First-principles data

| Formula | Symmetry | Theory | Result |
|---|---|---|---|
| Zn2SbN3 | C2/m | r2SCAN+rVV10 | cell volume 256.1 Å³; number of formula units Z 4; volume per atom 10.67 Å³ |
| magnesium rhodium boride (Mg2Rh2B) | I4/mmm | DFT-PBEsol | cell volume 138.3 Å³; number of atoms in the cell 10 |
| ZrHfCo4Si3Ge | Amm2 | DFT-PBEsol | cell volume 267.9 Å³; number of formula units Z 2 |
| intermetallic WFe3Co2Al4 | R-3m | DFT (r2SCAN) | cell volume (hexagonal axes) 351.6 Å³; number of formula units Z 3 |
| Al5InSb2As4 | Pmm2 | DFT-PBEsol | cell volume 308.9 Å³; number of formula units Z 1 |
| strontium niobium oxide (SrNb2O5) | P2/m | DFT (r2SCAN) | cell volume 848.6 Å³; number of formula units Z 8; volume per atom 13.26 Å³ |
| PdPt3Ge2Si2 | Pm | DFT-PBE | cell volume (Z = 1) 129.7 Å³; volume per atom 16.21 Å³ |
| rubidium gallium fluoride (RbGaF4) | I4_1/a | DFT (r2SCAN) | cell volume 420.0 Å³; number of atoms in the cell 24; volume per atom 17.50 Å³ |
| HfCr3N2 | P4mm | PET-OMat-S (machine-learned potential) | cell volume 66.29 Å³; number of atoms in the cell 6; volume per atom 11.05 Å³ |
| BaMnO3 | P63cm | r2SCAN+U | cell volume (30 atoms) 413.7 Å³; volume per atom 13.79 Å³ |
| ScYCS | R3m | MACE-MPA-0 (machine-learned potential) | cell volume (hexagonal axes) 205.2 Å³; number of formula units Z 3 |
| Ra2BaTeO6 | C2/m | DFT (r2SCAN) | cell volume (20 atoms) 352.6 Å³ |
| 1T-NbSe2 | P-3m1 | vdW-DF-cx | cell volume 65.11 Å³; number of formula units Z 1 |
| TlSbTe2 | R3m | BLYP | cell volume (hexagonal axes) 475.4 Å³; number of atoms in the cell 12 |
| magnesium niobium boride (MgNb2B6) | P6/mmm | DFT (r2SCAN) | cell volume 82.50 Å³; number of atoms in the cell 9; volume per atom 9.167 Å³ |
| UAs2O6 | P-3m1 | MACE-MPA-0 (machine-learned potential) | cell volume 109.5 Å³; number of formula units Z 1 |
| intermetallic CaNi3Cu2 | Cmmm | PET-OMat-S (machine-learned potential) | cell volume (12 atoms) 169.1 Å³ |
| Nb2TaAcLa2O12 | Cc | DFT (r2SCAN) | cell volume (Z = 4) 999.4 Å³ |
| PdPt3Te3Se5 | R3 | DFT (r2SCAN) | cell volume (hexagonal axes) 779.0 Å³; number of atoms in the cell 36; volume per atom 21.64 Å³ |
| intermetallic Ta2Ni3CuGa2 | Pn-3m | DFT (r2SCAN) | cell volume 210.6 Å³; number of atoms in the cell 16 |
| orthorhombic SiS2 | Ibam | DFT (r2SCAN) | cell volume (12 atoms) 318.6 Å³ |
| LuTaO4 | C2/m | DFT-PBEsol | cell volume (Z = 4) 351.2 Å³; volume per atom 14.64 Å³ |
| magnesium mercury oxide (MgHg4O5) | I4/m | DFT-PBEsol | cell volume 272.5 Å³; number of formula units Z 2 |
| rock-salt LuN | - | DFT-PBEsol | cell volume 104.5 Å³; number of formula units Z 4 |